{"formula": "La₄SbPSe₂", "sg": "P2/m", "xc": "r2SCAN+rVV10", "density of states at the Fermi energy including spin-orbit interaction [per eV per atom]": 0.41}
{"formula": "La₂Mn₃Sn₅ intermetallic", "sg": "Ibam", "xc": "r2SCAN meta-GGA", "density of states at the Fermi energy including spin-orbit interaction [per eV per atom]": 0.51}
{"formula": "copper tin antimonide CuSnSb", "sg": "F-43m", "xc": "r2SCAN meta-GGA", "density of states at the Fermi energy including spin-orbit interaction [per eV per atom]": 0.18}
{"formula": "Sc₂PtGa₂ intermetallic", "sg": "P4/mbm", "xc": "r2SCAN meta-GGA", "density of states at the Fermi energy including spin-orbit interaction [per eV per atom]": 0.55}
{"formula": "CaPdPt intermetallic", "sg": "Imma", "xc": "r2SCAN meta-GGA", "density of states at the Fermi energy including spin-orbit interaction [per eV per atom]": 0.64}
{"formula": "tantalum nickel telluride Ta₂NiTe₅", "sg": "Cmcm", "xc": "r2SCAN+rVV10", "density of states at the Fermi energy including spin-orbit interaction [per eV per atom]": 0.22}
{"formula": "HfRh₄Zn₂Al intermetallic", "sg": "P4/mmm", "xc": "r2SCAN meta-GGA", "density of states at the Fermi energy including spin-orbit interaction [per eV per atom]": 0.22, "SOC-corrected cohesive energy [eV atom⁻¹]": 5.09}
{"formula": "Pd₂AgSn₈ intermetallic", "sg": "C2/m", "xc": "r2SCAN meta-GGA", "density of states at the Fermi energy including spin-orbit interaction [per eV per atom]": 0.41}
{"formula": "Sr₃SbO₆", "sg": "R-3", "xc": "r2SCAN meta-GGA", "density of states at the Fermi energy including spin-orbit interaction [per eV per atom]": 0.51}
{"formula": "cerium manganese iridium silicide CeMnIrSi₂", "sg": "I-4m2", "xc": "r2SCAN meta-GGA", "density of states at the Fermi energy including spin-orbit interaction [per eV per atom]": 0.71}
{"formula": "strontium magnesium tin germanide SrMg₂SnGe", "sg": "I4mm", "xc": "r2SCAN meta-GGA", "density of states at the Fermi energy including spin-orbit interaction [per eV per atom]": 0.25}
{"formula": "UIr₃ intermetallic", "sg": "Pm-3m", "xc": "r2SCAN meta-GGA", "density of states at the Fermi energy including spin-orbit interaction [per eV per atom]": 1.06}
{"formula": "Ni15Al4Sn", "sg": "P4/mmm", "xc": "r2SCAN meta-GGA", "density of states at the Fermi energy including spin-orbit interaction [per eV per atom]": 0.56}
{"formula": "MgWPd₆ intermetallic", "sg": "P4/mmm", "xc": "r2SCAN meta-GGA", "density of states at the Fermi energy including spin-orbit interaction [per eV per atom]": 0.32}
{"formula": "titanium iridium nitride Ti₆Ir₂N", "sg": "C2/m", "xc": "r2SCAN meta-GGA", "density of states at the Fermi energy including spin-orbit interaction [per eV per atom]": 0.83, "SOC-corrected cohesive energy [eV atom⁻¹]": 5.98}
{"formula": "HgSe", "sg": "P42/mnm", "xc": "r2SCAN+rVV10", "density of states at the Fermi energy including spin-orbit interaction [per eV per atom]": 0.009}
{"formula": "La₂Pt₃CuSn₄ intermetallic", "sg": "P-4m2", "xc": "r2SCAN meta-GGA", "density of states at the Fermi energy including spin-orbit interaction [per eV per atom]": 0.42}
{"formula": "uranium nickel arsenide UNiAs₂", "sg": "P4/nmm", "xc": "r2SCAN meta-GGA", "density of states at the Fermi energy including spin-orbit interaction [per eV per atom]": 0.57}
{"formula": "YMgSn₂ intermetallic", "sg": "P4/mmm", "xc": "r2SCAN meta-GGA", "density of states at the Fermi energy including spin-orbit interaction [per eV per atom]": 0.48}
{"formula": "nickel platinum arsenide NiPtAs₄", "sg": "P2₁/c", "xc": "r2SCAN meta-GGA", "density of states at the Fermi energy including spin-orbit interaction [per eV per atom]": 0.09}
{"formula": "HfGa₃ intermetallic", "sg": "Pm-3m", "xc": "r2SCAN meta-GGA", "density of states at the Fermi energy including spin-orbit interaction [per eV per atom]": 0.33}
{"formula": "NbCuSn intermetallic", "sg": "Pnma", "xc": "r2SCAN meta-GGA", "density of states at the Fermi energy including spin-orbit interaction [per eV per atom]": 0.10}
{"formula": "neodymium tungsten carbide Nd₂WC₂", "sg": "P4₂/mnm", "xc": "r2SCAN meta-GGA", "density of states at the Fermi energy including spin-orbit interaction [per eV per atom]": 0.44}
{"formula": "PtTl₂ intermetallic", "sg": "I4/mcm", "xc": "r2SCAN meta-GGA", "density of states at the Fermi energy including spin-orbit interaction [per eV per atom]": 0.37}
{"formula": "Pd₄GaBi₅ intermetallic", "sg": "C2/m", "xc": "r2SCAN meta-GGA", "density of states at the Fermi energy including spin-orbit interaction [per eV per atom]": 0.36}
{"formula": "Nb3Pt2N", "sg": "P4132", "xc": "r2SCAN meta-GGA", "density of states at the Fermi energy including spin-orbit interaction [per eV per atom]": 0.66, "SOC-corrected cohesive energy [eV atom⁻¹]": 6.59}
{"formula": "Nb2PtSe2S4", "sg": "C2/m", "xc": "r2SCAN+rVV10", "density of states at the Fermi energy including spin-orbit interaction [per eV per atom]": 0.14}
{"formula": "In₅Bi₃ intermetallic", "sg": "Cmmm", "xc": "r2SCAN+rVV10", "density of states at the Fermi energy including spin-orbit interaction [per eV per atom]": 0.55}
{"formula": "Ag6ThBr12", "sg": "R-3", "xc": "r2SCAN+rVV10", "density of states at the Fermi energy including spin-orbit interaction [per eV per atom]": 0.29}
{"formula": "TbPdTl intermetallic", "sg": "P-62m", "xc": "r2SCAN meta-GGA", "density of states at the Fermi energy including spin-orbit interaction [per eV per atom]": 0.72}
{"formula": "BaNiSb2", "sg": "Fmm2", "xc": "r2SCAN+rVV10", "density of states at the Fermi energy including spin-orbit interaction [per eV per atom]": 0.58}
{"formula": "thorium technetium silicide ThTc₂Si₂", "sg": "I4/mmm", "xc": "r2SCAN meta-GGA", "density of states at the Fermi energy including spin-orbit interaction [per eV per atom]": 0.89}